## Zr2Bi (I4/mmm, No. 139), (116) surface
r2SCAN+rVV10 results
E_vac − EF: 3.7 eV

## Sc2Ni2Pb (Cmmm, No. 65), (010) surface, spin polarization neglected
r2SCAN results
E_vac − EF: 4.6 eV

## TaMo4 (I4/mmm, No. 139), (215) surface
r2SCAN results
E_vac − EF: 4.0 eV

## Ni3Ge2 (Pmma, No. 51), (101) surface, top layer a half layer of Ge, then Ge and Ni
r2SCAN results
E_vac − EF: 4.7 eV